Calculations on rhombohedral LaO3Sb [R3m] with GGA-PBEsol yield a unit cell volume (hexagonal axes) of 306.5 Å³ and a number of formula units Z of 3.
With SevenNet-l3i5 (machine-learned potential), we obtain for trigonal MoAlN2 (molybdenum aluminum nitride) [P3m1] a volume of the unit cell (4 atoms) of 46.16 Å³.
Calculations on monoclinic Ca-La-Sc-Bi compound CaLa2ScBi4 [P2/m] with r2SCAN+rVV10 yield a conventional cell volume (8 atoms) of 264.7 Å³ and a volume per atom of 33.09 Å³.
With GGA-PBE, we obtain for orthorhombic Pb2SeSnTe2 [Imm2] a volume of the unit cell (Z = 2) of 401.6 Å³ and a volume per atom of 33.47 Å³.
With optB88-vdW, we obtain for orthorhombic H4O3Sr [Pmc2_1] a unit cell volume of 147.9 Å³, a number of atoms in the cell of 16 and a volume per atom of 9.241 Å³.
With GGA-PBE, we obtain for Cs6ZnSe4 [P63mc] a volume of the unit cell of 933.7 Å³ and a number of formula units Z of 2.
With r²SCAN, we obtain for MgPb2SSe2 [P3m1] a unit cell volume (Z = 1) of 152.8 Å³.
Calculations on triclinic C2H13NO12Se2U [P-1] with r2SCAN+rVV10 yield a conventional cell volume of 630.5 Å³, a number of formula units Z of 2 and a volume per atom of 10.17 Å³.
With GGA-PBEsol, we obtain for Pb3Hg2Te5 [R-3m] a volume of the unit cell (hexagonal axes, 30 atoms) of 919.5 Å³ and a volume per atom of 30.65 Å³.
Calculations on orthorhombic Mg-Ni-Ir compound MgNiIr [Imma] with r²SCAN yield a volume of the conventional unit cell (Z = 4) of 173.4 Å³.
Calculations on trigonal Al2As2GaP [P3m1] with PBEsol+D3 yield a unit cell volume (Z = 1) of 130.8 Å³.
Calculations on Ir3Rh [P4/mmm] with HSE yield a unit-cell volume (4 atoms) of 55.42 Å³.